First-principles data

r²SCAN gives tetragonal Hf3NbAg4Ge8 in #107 a density of states within about 0.4 eV of the Fermi level of 0.294 states/eV per atom and an energy of mixing from HfAgGe2 and NbAgGe2 in the P4/nmm structure of -3.697 meV/atom.
PBEsol predicts that Li_Al in tetragonal nickel aluminate in #141 (1-in-8 replacement) has a density of states within about 0.4 eV of the Fermi level of 0.315 states/eV per atom, a spin polarisation near the Fermi level of -97.53 %, a net spin moment of the cell of 10 μB and a largest spin moment on one atom of 1.713 μB.
LDA predicts that In_Si (next to 1 Si and 3 Sn) in rhombohedral Si2GeSn in #166 (1-in-16 replacement) has a density of states within about 0.4 eV of the Fermi level of 0.109 states/eV per atom.
HSE06 gives Ag_Cu in cubic LuCu6O8 in #225 (with 16.7% silver) a density of states within about 0.4 eV of the Fermi level of 0.305 states/eV per atom.
rSCAN gives cubic NbMo2 in #227 a density of states within about 0.4 eV of the Fermi level of 1.025 states/eV per atom.
PBEsol gives B2 NiMn in Pm-3m a density of states within about 0.4 eV of the Fermi level of 0.803 states/eV per atom, a spin polarisation near the Fermi level of -40.89 % and a largest spin moment on one atom of 3.425 μB.
r²SCAN predicts that a neutral vanadium antisite on the Nb site (site 2 of 2) in orthorhombic Nb2WVS8 in #25 (24-atom supercell) (remark: doubtful: the cells may be in different spin or electronic states, so their differences needn't come from the stated change) has a density of states within about 0.4 eV of the Fermi level of 0.312 states/eV per atom and a net spin moment of the cell of 4.867 μB.
HSE06 predicts that Sn_Ge in tetragonal V4GaGe in #123 (1-in-4 replacement) has a density of states within about 0.4 eV of the Fermi level of 0.410 states/eV per atom.
PBEsol gives neutral Ba_i in tetragonal Ba2S in #129 (24-atom supercell) a density of states within about 0.4 eV of the Fermi level of 0.782 states/eV per atom.
PBEsol predicts that P_Sb in trigonal CdSb2 in #164 (1-in-18 replacement) has a density of states within about 0.4 eV of the Fermi level of 0.438 states/eV per atom.